Computed values

chalcopyrite CdSiAs2 [I-42d, tetragonal], conduction electrons by HSE06 with spin–orbit coupling -> highest power factor normalised by the relaxation time at 300 K with a Seebeck coefficient of magnitude no less than 100 microvolts per K 1.2 ×10¹⁰ W/(m K² s)
MgZrN2 [R-3m, rhombohedral], conduction electrons by HSE06 with spin–orbit coupling -> highest power factor normalised by the relaxation time at 300 K 11 ×10¹⁰ W/(m K² s), highest power factor normalised by the relaxation time at 600 K 29 ×10¹⁰ W/(m K² s), highest power factor normalised by the relaxation time at 900 K 53 ×10¹⁰ W/(m K² s)
TlNdS2 [R-3m, rhombohedral], p-type transport by HSE06 -> highest power factor normalised by the relaxation time at 900 K with a Seebeck coefficient of magnitude no less than 100 microvolts per K 13 ×10¹⁰ W/(m K² s)
ScPSe2S2 [P-1, triclinic], conduction electrons by HSE06 with spin–orbit coupling -> highest power factor normalised by the relaxation time at 300 K 6.7 ×10¹⁰ W/(m K² s), highest power factor normalised by the relaxation time at 600 K 14 ×10¹⁰ W/(m K² s), highest power factor normalised by the relaxation time at 900 K 20 ×10¹⁰ W/(m K² s)
rhombohedral LaOF [R-3m, rhombohedral], conduction electrons by r2SCAN with spin–orbit coupling -> highest power factor normalised by the relaxation time at 300 K 16 ×10¹⁰ W/(m K² s), highest power factor normalised by the relaxation time at 600 K 25 ×10¹⁰ W/(m K² s), highest power factor normalised by the relaxation time at 900 K 29 ×10¹⁰ W/(m K² s)
Ge5Se4S [C2/m], electrons by HSE06 with spin–orbit coupling -> highest power factor normalised by the relaxation time at 300 K 12 ×10¹⁰ W/(m K² s), highest power factor normalised by the relaxation time at 600 K 49 ×10¹⁰ W/(m K² s), highest power factor normalised by the relaxation time at 900 K 110 ×10¹⁰ W/(m K² s)
brannerite-type MgV2O6, conduction electrons by HSE06 with spin–orbit coupling -> highest power factor normalised by the relaxation time at 300 K 25 ×10¹⁰ W/(m K² s), highest power factor normalised by the relaxation time at 600 K 43 ×10¹⁰ W/(m K² s), highest power factor normalised by the relaxation time at 900 K 52 ×10¹⁰ W/(m K² s)
Ag2ZnScF7 [Imm2, orthorhombic], conduction electrons by HSE06 with spin–orbit coupling -> highest power factor normalised by the relaxation time at 300 K 3.2 ×10¹⁰ W/(m K² s), highest power factor normalised by the relaxation time at 600 K 8.9 ×10¹⁰ W/(m K² s), highest power factor normalised by the relaxation time at 900 K 16 ×10¹⁰ W/(m K² s)
La2Ti2O7 [C2/m, monoclinic], conduction electrons by HSE06 with spin–orbit coupling -> highest power factor normalised by the relaxation time at 300 K 13 ×10¹⁰ W/(m K² s), highest power factor normalised by the relaxation time at 600 K 20 ×10¹⁰ W/(m K² s), highest power factor normalised by the relaxation time at 900 K 22 ×10¹⁰ W/(m K² s)
chalcopyrite MgSnSb2, conduction electrons by r2SCAN with spin–orbit coupling (remark: The undoped crystal's own electrons and holes change the coefficient by 10 μV/K or more up to 10¹⁸ per cm³ at 900 K, and the second set's often at heavier doping and lower temperature too. Those values hang on the gap, and on giving electrons and holes the same relaxation time. r2SCAN usually makes a gap too narrow. HSE06 gives these bands a gap of 0.85 eV) -> highest power factor normalised by the relaxation time at 300 K with a Seebeck coefficient of magnitude no less than 100 microvolts per K 11 ×10¹⁰ W/(m K² s)
Tm2O2S [P-3m1, trigonal], conduction electrons by HSE06 -> highest power factor normalised by the relaxation time at 300 K 9.4 ×10¹⁰ W/(m K² s), highest power factor normalised by the relaxation time at 600 K 26 ×10¹⁰ W/(m K² s), highest power factor normalised by the relaxation time at 900 K 47 ×10¹⁰ W/(m K² s)
marcasite RuP2, p-type transport by HSE06 with spin–orbit coupling -> highest power factor normalised by the relaxation time at 300 K 16 ×10¹⁰ W/(m K² s), highest power factor normalised by the relaxation time at 600 K 51 ×10¹⁰ W/(m K² s), highest power factor normalised by the relaxation time at 900 K 100 ×10¹⁰ W/(m K² s)